Compound, Space group, Method, Largest spin moment within a sphere [μB]
CoRuRh6, P4/mmm, DFT (r2SCAN), 2.20
Zn4MnOS4, Cm, DFT (r2SCAN), 4.09